Computed values

According to HSE, monoclinic MgHg2Se3 (Cm) has a volume of the conventional unit cell (Z = 2) of 340.5 Å³ and a volume per atom of 28.38 Å³.